Calculated properties

rhombohedral NdOF (space group R-3m) was studied in r2SCAN, where its strongest infrared line equals 388 cm-1, its strongest infrared line's intensity equals 607 km/mol, its total infrared intensity equals 1669 km/mol and its highest polar longitudinal frequency equals 554 cm-1.

Within r2SCAN, monoclinic RbAu2Tl2 (space group C2/m) is found to have a width of hyperbolic range of 0.00 eV and a mean interband ε2 from 800 to 2500 nm of 26.

Within r2SCAN, orthorhombic CuV8O20 (space group Amm2) is found to have a shear modulus of 30 GPa and a Young's modulus of 79 GPa.

Nb3Mo7 (space group C2/m) was studied in r2SCAN, where its electrons per atom (filled shells, Nb 4d) equals 4.2, its band centre from the Fermi level (filled shells, Nb 4d) equals -2.40 eV, its electrons per atom (filled shells, Mo 4d) equals 5.2 and its band centre from the Fermi level (filled shells, Mo 4d) equals -2.46 eV.

Within r2SCAN with HSE06 band edges, phosphorus-site oxygen (O_{P}) in tetragonal Be2GeSiP4 (space group I-4) is found to have a unpaired electrons (charge +1) of 0.00, a unpaired electrons (charge 0) of 1 and a unpaired electrons (charge -1) of 0.00.

Within PET-OMAD-S (machine-learned potential), hexagonal CaPtCu4 (space group P-6m2) is found to have a bulk modulus of 114 GPa.

orthorhombic KSrNb2O6F (space group Immm) (at 300 K) was studied in r2SCAN, where its frequency below which heat is carried in 100 nm grains (50%) equals 108 cm-1 and its frequency below which heat is carried in 100 nm grains (90%) equals 346 cm-1.

Within r2SCAN, rhombohedral perovskite PrAlO3 is found to have a lattice thermal conductivity along a at 300 K by the Boltzmann equation in r2SCAN of 7.31 W/(m K), a lattice thermal conductivity along b at 300 K by the Boltzmann equation in r2SCAN of 7.31 W/(m K), a lattice thermal conductivity along c at 300 K by the Boltzmann equation in r2SCAN of 10.44 W/(m K), a free path beyond which half of the heat is carried at 300 K by the Boltzmann equation in r2SCAN of 4.4 nm, a mean lattice thermal conductivity with one isotope of each element at 300 K by the Boltzmann equation in r2SCAN of 8.36 W/(m K) and a share of the heat-carrying phonons' scattering that is by four-phonon collisions at 300 K by the Boltzmann equation in r2SCAN of 9.1 %.

Within r2SCAN, monoclinic Pb2CdS2Se (space group Cm) (+2% biaxial strain in the (001) plane) is found to have a volume of 27.4 Å³/atom.

MgAg2In (space group P4/mmm) was studied in r2SCAN, where its width of hyperbolic range equals 0.00 eV and its mean interband ε2 from 800 to 2500 nm equals 39.

Within r2SCAN+rVV10, monoclinic C8H7BrO (space group Cc) is found to have a nearest neighbours (C–H) of 1.08 Å, a nearest neighbours (C–O) of 1.23 Å, a nearest neighbours (C–C) of 1.39 Å and a nearest neighbours (C–Br) of 1.89 Å.

orthorhombic Mg5AgGa2 (space group Pbam) was studied in r2SCAN, where its colour CIELAB (L*) equals 92, its colour CIELAB (a*) equals 0.00, its colour CIELAB (b*) equals 1 and its colour CIELAB (C*) equals 1.

Within r2SCAN+rVV10, Hg3GeS2F6 (space group P-3m1) is found to have an energy above hull of 55 meV/atom, a cohesive energy of 3.16 eV/atom, a density of 6.62 g/cm³ and a formation energy with spin-orbit coupling of -1.681 eV/atom.

NiGe in contact with SiGe(100) was studied in r2SCAN, where its interface energy equals 1.16 J/m².

a crystalline NbTaN2 gate electrode on Al2O3, interfacial oxygen 2 nm⁻² was studied in r2SCAN (remark: a learned potential made the glass), where its work function of the parted electrode equals 4.834 eV and its unrelaxed work of separation equals 3.036 J/m².

Holes in ThP2O7 (space group Pa-3) was studied in HSE06 + SOC (remark: The holes are so heavy that they may hop rather than move in bands, which the calculation assumes), where its Seebeck coefficient at 900 K (doping 1e+18 per cm³) equals 856 μV/K, its Seebeck coefficient at 900 K (doping 1e+19 per cm³) equals 658 μV/K, its Seebeck coefficient at 900 K (doping 1e+20 per cm³) equals 460 μV/K and its Seebeck coefficient at 900 K (doping 1e+21 per cm³) equals 261 μV/K.

Within r2SCAN, rhombohedral MgAl2O4 (space group R3m) is found to have a mean electron mass of 0.40 m_e.

Within r2SCAN, orthorhombic ordered Si0.5Ge0.5 (space group Imm2) (-1.6% biaxial strain in the (001) plane) is found to have an energy relative to the unstrained cell of 6.216 meV/atom and a mean in-plane stress, positive in tension of -2.708 GPa.

Co2Ni6Ir (space group C2/m) was studied in r2SCAN, where its states at the Fermi level per eV per atom of its element (Co 3d) equals 0.87, its states at the Fermi level per eV per atom of its element (Ni 3d) equals 0.78 and its states at the Fermi level per eV per atom of its element (Ir 5d) equals 0.63.

Within r2SCAN, SmMnSbO (space group P4/nmm) (at 600 K) is found to have a frequency below which heat is carried (50%) of 53 cm-1 and a frequency below which heat is carried (90%) of 329 cm-1.

tetragonal In2Ga2BAs5 (space group I-4m2) was studied in PET-OMAD-S (machine-learned potential), where its lowest optical phonon at the zone centre (negative if imaginary) equals 44.80 cm⁻¹.

Within r2SCAN+rVV10, monoclinic C6H4N3NaO3S (space group P2_1/c) is found to have an electrons per atom (filled shells, H 1s) of 0.7, a band centre from the valence band top (filled shells, H 1s) of -5.75 eV, an electrons per atom (filled shells, S 3p) of 1.3 and a band centre from the valence band top (filled shells, S 3p) of -6.56 eV.

triclinic C6H12CaN4O9S2 (space group P-1) was studied in r2SCAN+rVV10, where its energy above hull equals 192 meV/atom, its cohesive energy equals 4.53 eV/atom and its density equals 1.97 g/cm³.

CsNiO2 (space group Cmcm) (spins alternating (001) planes) was studied in r2SCAN, where its density of states within about 0.4 eV of the Fermi level equals 0.584 states/eV per atom, its largest spin moment on one atom equals 0.000 μB and its energy relative to the ferromagnetic start equals 166.7 meV per Ni atom.

a crystalline ZrN gate electrode on HfSiO4, interfacial oxygen 2 nm⁻² was studied in r2SCAN (remark: a learned potential made the glass), where its work function of the parted electrode equals 4.295 eV and its unrelaxed work of separation equals 2.615 J/m².

Within r2SCAN+rVV10 shifted to the HSE06 gap, monoclinic BaCeBr6 (space group Cc) is found to have a refractive index at long wavelengths of 1.94, an electronic permittivity of 3.77, a refractive index at 589 nm of 2.09, a birefringence at long wavelengths of 0.050, a birefringence at 589 nm of 0.067 and an onset of direct absorption at 1 per μm of 2.59 eV.

Within r2SCAN, monoclinic NaAc2OsO6 (space group P2_1/c) is found to have a field gradient Vzz (Na) of -0.34 ×10²¹ V/m², a field gradient's asymmetry (Na) of 0.56, a quadrupole coupling size (Na) of 0.847 MHz, a highest NQR line (Na) of 0.445 MHz, a field gradient Vzz (Ac) of -21.8 ×10²¹ V/m² and a field gradient's asymmetry (Ac) of 0.41.

trigonal Cu2TaF8 (space group P-3m1) was studied in r2SCAN+U, where its permittivity at 633 nm (ε1) equals 2.1 and its permittivity at 633 nm (ε2) equals 0.20.

Within r2SCAN, tetragonal ZrTi2Co3 (space group P4/mmm) is found to have a mean Bader basin volume (Zr) of 14.2 Å³, a mean Bader basin volume (Ti) of 10.0 Å³ and a mean Bader basin volume (Co) of 17.2 Å³.

orthorhombic Pr4GaGe3 (space group Pmm2) was studied in PBEsol (remark: 4f levels left out), where its computed band gap equals 0.00 eV.

Within LDA, tetragonal YRh2Sn (space group I4/mmm) is found to have an energy of formation of -0.81 eV/atom.

monoclinic K2Tl2Te2S (space group C2/m) was studied in r2SCAN+rVV10, where its sunlight absorbed by an opaque piece equals 63 %, its daylight through a 10 nm film equals 65 %, its width of hyperbolic range equals 0.75 eV and its mean interband ε2 from 800 to 2500 nm equals 13.